{"compound": "CrPt2Cu", "space_group": "I4/mmm", "method": "r²SCAN + spin-orbit coupling", "magnetocrystalline energy [meV per magnetic atom]": 0.91}